Calculated properties

We ran r2SCAN with HSE06 band edges on a Cu$_{i}$ center in CaF$_{2}$ (calcium difluoride) (space group Pnma, #62) (remark: further charges may be stable) and found that its zero-phonon line (ZPL) for electron capture at q = +2 is 6.49 eV, its reorganisation energy λ for electron capture by a centre of charge +2 is 1.96 eV, its average phonon energy for electron capture in charge state +2 is 57 meV, its S (Huang–Rhys, lower bound) for e⁻ capture at q = +2 is 34.6, its classical nonradiative multiphonon (NMP) barrier for electron capture in charge state +2 is 2.63 eV and its photoluminescence peak energy for radiative recombination of a conduction-band electron with the defect in charge state +2 is 4.54 eV.

When O on Sb's site in InAl3Sb4 (space group P-43m) is calculated with r2SCAN+rVV10 with HSE06 band edges, the zero-phonon line (ZPL) for electron capture at q = +1 is 0.91 eV, the reorganisation energy λ for electron capture by a centre of charge +1 is 0.41 eV, the average phonon energy for electron capture in charge state +1 is 21 meV, the S (Huang–Rhys, lower bound) for e⁻ capture at q = +1 is 19.7, the classical nonradiative multiphonon (NMP) barrier for electron capture in charge state +1 is 0.15 eV and the photoluminescence peak energy for radiative recombination of a conduction-band electron with the defect in charge state +1 is 0.50 eV.

When a C$_{O}$ center in RbMoO$_{3}$(IO$_{3}$) (rubidium molybdenyl iodate) (space group Pna2$_{1}$, #33) (site 4a at 0.06 0.52 0.97) is calculated with r2SCAN with HSE06 band edges (remark: further charges may be stable), the ZPL (h⁺ capture at q = +2) is 2.18 eV, the Franck–Condon shift for hole capture at charge +2 is 1.61 eV, the average phonon energy ⟨ħω⟩ for hole trapping at a defect of charge +2 is 58 meV and the classical hole capture barrier from the configuration coordinate diagram (initial charge +2) is 0.05 eV.

When Cr on Ge's site in zinc-blende GeSi (space group F-43m) is calculated with r2SCAN with HSE06 band edges, the ZPL (h⁺ capture at q = -1) is 0.68 eV, the Franck–Condon shift for hole capture at charge -1 is 0.18 eV, the average phonon energy ⟨ħω⟩ for hole trapping at a defect of charge -1 is 26 meV, the Huang–Rhys factor S (lower bound, hole capture, q = -1) is 6.9, the classical hole capture barrier from the configuration coordinate diagram (initial charge -1) is 0.35 eV and the emission peak energy for radiative hole capture in charge state -1 is 0.50 eV.